With r2SCAN, we obtain for the ScH<sub>2</sub>/β-Ga<sub>2</sub>O<sub>3</sub>(-201) metal-semiconductor junction an energy per unit interface area of -4.26 J/m².
With r2SCAN, we obtain for Pd<sub>5</sub>Al<sub>3</sub> (Cmmm, No. 65) a mass density of 8.876 g/cm3, a mean nearest-neighbour distance of 2.593 Å, an a-axis length of 7.212 Å, a length of lattice vector b of 8.052 Å, a c-axis lattice parameter of 3.950 Å and a mean radius of the first coordination shell around the palladium site of 2.753 Å. Measurements on Pd5Al3 (Pbam) find a density of 9.073 g/cm³ (X-ray).
Calculations on a Sb-for-As substitution in BaHfAs<sub>2</sub>O<sub>8</sub> (P-3, No. 147) (substituted fraction x = 1/6) with WC (remark: doubtful: it includes the strain energy of another functional's geometry) yield a ΔE<sub>sub</sub> of 1.1 eV.
With r2SCAN, we obtain for BaZrPbO5 (C2/c) (-0.5% biaxial strain in the (100) plane) a computed electronic band gap of 1.6 eV.
Calculations on Mn<sub>3</sub>Ru (Cmcm, No. 63) with r2SCAN yield an enthalpy of formation of -0.1 eV atom⁻¹.
Calculations on the HfNi<sub>2</sub>Si<sub>2</sub>/H-terminated diamond(100) metal-semiconductor junction with r²SCAN with HSE06 band edges (remark: this method failed its lab check) yield an n-type barrier height of 4.93 eV and a p-type barrier height of 0.37 eV.
Calculations on Mn<sub>3</sub>CrO<sub>8</sub> (P6<sub>3</sub>mc, No. 186) (300 K) with r²SCAN+U yield a cutoff frequency for 50% of the phonon heat transport in 100 nm grains of 116 cm^-1 and a cutoff frequency for 90% of the phonon heat transport in 100 nm grains of 255 cm^-1.
Calculations on LiMnInF<sub>6</sub> (P4<sub>2</sub>nm, No. 102) with r²SCAN+U yield a computed electronic band gap of 2.8 eV.
With SG4, we obtain for BeHg<sub>3</sub>S<sub>2</sub>Te<sub>2</sub> (R3m, No. 160) an enthalpy of formation of -0.2 eV atom⁻¹.
Calculations on BaIn<sub>2</sub>O<sub>4</sub> (P2<sub>1</sub>/m, No. 11) (300 K) with r2SCAN yield a lattice heat conductivity of 6.0 W/m-K, a lattice thermal conductivity without isotope scattering of 6.0 W/m-K, a κ<sub>lat</sub> (grain size 100 nm) of 4.0 W/m-K, a thermal diffusivity α (lattice only) of 2.7 mm²/s, a volumetric specific heat at constant volume of 2.20 MJ/(m³ K) and an anharmonic phonon linewidth as a percentage of phonon frequency (weighted by heat capacity) of 2.1.
With r²SCAN + spin-orbit coupling, we obtain for Pd13Pt3 (Amm2) a theoretical maximum energy product of 22 kJ/m³ and a magnetization due to electron spin of 0.33 T.
With SevenNet-0 (machine-learned potential), we obtain for Ru₂DyP₂ (I4/mmm) (remark: without LO-TO splitting) a highest phonon wavenumber at q = 0 (without LO–TO splitting) of 327 cm^-1.
With r²SCAN + spin-orbit coupling, we obtain for InGaN2 (I-42d) (remark: The undoped crystal's own electrons and holes change the coefficient by 10 μV/K or more up to 10¹⁹ per cm³ at 900 K, and the second set's often at heavier doping and lower temperature too. Those values hang on the gap, and on giving electrons and holes the same relaxation time. r2SCAN usually makes a gap too narrow. HSE06 gives these bands a gap of 1.50 eV) an intrinsic charge-carrier density (n<sub>i</sub>, 600 K) of 1.2e+16 cm⁻³ and an intrinsic charge-carrier density (n<sub>i</sub>, 900 K) of 3e+17 cm⁻³.
Calculations on Ir<sub>5</sub>AuZn<sub>6</sub> (Immm, No. 71) with r2SCAN yield a plasma frequency of 5.50 eV, a Fermi-surface rms average of v<sub>F</sub> of 6.93 ×10⁵ m/s, a λ × ρ<sub>0</sub> of 12.1 ×10⁻¹⁶ Ω m², a plasma frequency along the direction where it is lowest of 5.02 eV, a largest intraband plasma frequency of 5.93 eV and a resistivity scaling figure of merit ρλ for the best axis of 11.0 ×10⁻¹⁶ Ω m².
With r2SCAN, we obtain for Y<sub>3</sub>PdCu<sub>2</sub>Al<sub>3</sub> (P-62m, No. 189) an Y-site V<sub>zz</sub> of 0.34 ×10²¹ V/m², an electric field gradient asymmetry η at the yttrium nucleus of 0.45, a Pd-site V<sub>zz</sub> of -4.11 ×10²¹ V/m², an electric field gradient asymmetry η at the palladium nucleus of 0.00, a Pd quadrupolar coupling constant C<sub>Q</sub> (absolute value) of 65.6 MHz and a highest zero-field quadrupole resonance frequency of the Pd nuclei of 19.7 MHz.
Calculations on PbCdNiO4 (Imma) with r²SCAN+U yield an E_above_hull of 3 meV/atom, a mass density of 7.90 g/cm3 and a formation enthalpy with spin-orbit coupling of -1.180 eV atom⁻¹.